Computed values

When p-type transport in TcTa (Pm-3m, no. 221) is calculated with r2SCAN + SOC (remark: The undoped crystal's own electrons and holes change the coefficient by 10 μV/K or more up to 10²¹ per cm³ at 300 K, up to 10²¹ at 600 K and up to 10²¹ at 900 K, and the second set's often at heavier doping and lower temperature too. Those values hang on the overlap, and on giving electrons and holes the same relaxation time. HSE06 gives these bands no gap), the Seebeck coefficient S at T = 900 K and doping concentration 1e+18 cm⁻³ is 9 μV K⁻¹, the Seebeck coefficient S at T = 900 K and doping concentration 1e+19 cm⁻³ is 9 μV K⁻¹, the Seebeck coefficient S at T = 900 K and doping concentration 1e+20 cm⁻³ is 9 μV K⁻¹ and the Seebeck coefficient S at T = 900 K and doping concentration 1e+21 cm⁻³ is 10 μV K⁻¹.
When Ir4Fe (I4/m, no. 87) is calculated with r2SCAN, the D_calc is 19.76 g/cm³, the signed distance to the hull of all other phases (positive above) is 19 meV atom⁻¹, the cohesive energy per atom is 6.71 eV atom⁻¹ and the density of states at the Fermi level is 0.74 per eV per atom.
When SrLa4In5 (P4/mmm) is calculated with r2SCAN, the elastic stiffness constant C11 is 57.2 GPa, the elastic stiffness constant C12 is 39.9 GPa, the elastic stiffness constant C13 is 39.6 GPa, the elastic stiffness constant C33 is 58.0 GPa, the elastic stiffness constant C44 is 35.3 GPa and the elastic stiffness constant C66 is 38.8 GPa.
When K6H2Cl3F (C2/m) is calculated with r2SCAN+rVV10, the electron mass parallel to the b-axis is 0.78 m_e, the electron effective mass along an axis tilted 23 degrees from [101] is 1.0 m_e and the electron effective mass along an axis tilted 18 degrees from [10−1] is 1.3 m_e.
We ran PBEsol on Al2MgCaO5 (Cm, no. 8) and found that its conduction-band effective mass is 0.39 m_e.
We ran r2SCAN on Ti3La2Cs2O10 (Fmm2, no. 42) and found that its abs(CQ) for La is 10.1 MHz and its highest-frequency La NQR line is 2.16 MHz.
We ran r2SCAN with HSE06 band edges on a N dopant on a Te site in TiCu2Te3 (C2/m, no. 12) (site 4i at 0.09 0 0.83) and found that its E(-1/0) - E_VBM is 0.01 eV and its E_CBM - E(-1/0) is 0.38 eV.
When SmO2H2F (P21/m, no. 11) is calculated with r2SCAN, the electron DOS mass mde is 0.64 m_e, the conduction band effective density of states Nc at 300 K is 1.3e+19 cm^-3, the CB1–CB2 separation is 1.32 eV, the effective hole mass is 2.5 m_e, the mh* (DOS) is 3.0 m_e and the valence-band effective DOS at 300 K is 1.3e+20 cm^-3.